Computed values

formula  symmetry  functional  remark  total magnetic moment per formula unit [μB]
orthorhombic HgAgCsTe2  Cmme, No. 67  r2SCAN+rVV10  -  0.00
tetragonal AlZn2CuTe4  I-42m, No. 121  DFT-r2SCAN  -  0.00
trigonal WOsLiO6  P312, No. 149  DFT-r2SCAN  -  0.00
orthorhombic CoSbTe  Pmn21, No. 31  DFT-r2SCAN  -  0.00
rhombohedral MnCaLi3N3  R-3, No. 148  DFT-r2SCAN  -  0.00
monoclinic PdVPt2Ge2Si2  Pm, No. 6  DFT-PBEsol  another spin order may be lower  1.09
orthorhombic Al4GaMo  C2221, No. 20  DFT-r2SCAN  -  0.00
AgCr4MnSe8  F-43m  DFT-PBEsol  -  16.00